| Formula | Space group | System | Functional | ε∞ (scissor-corrected to the HSE06 gap) | Static dielectric constant with the band gap corrected to the HSE06 value |
|---|---|---|---|---|---|
| Ag₂BeSnS₄ | I4̄ | carriers: electrons | PBEsol, with the gap widened to HSE06's | 6.4 | 9.5 |
| CaIr₂P₂ | P3₂21 | - | PBEsol, with the gap widened to HSE06's | 27.4 | 44.7 |
| Ba₂GeSe₂S₂ | Ama2 | - | PBEsol, with the gap widened to HSE06's | 5.0 | 11.6 |